According to r2SCANh, RbPb₂Br₅ (I4/mcm, No. 140) has a unit-cell volume of 1064 Å³ and a number of atoms in the cell of 32.
At the r2SCAN+rVV10 level, Y₄SnAsSe₂ (P2/m, No. 10) shows a unit-cell volume (8 atoms) of 204.6 Å³.
At the DFT (PBEsol) level, Ni₄In₃Sn₃Sb₂ (R3m, No. 160) shows a unit-cell volume (hexagonal axes, 36 atoms) of 708.3 Å³ and a volume per atom of 19.68 Å³.
At the PET-OMAD-S (machine-learned potential) level, Ge₃HfO₈ (C2/m, No. 12) shows a unit-cell volume (Z = 2) of 243.3 Å³.